- GdZnPO (R-3m, no. 166), calculated at 300 K: r2SCAN frequency below which heat is carried (50%) 51 cm-1, frequency below which heat is carried (90%) 116 cm-1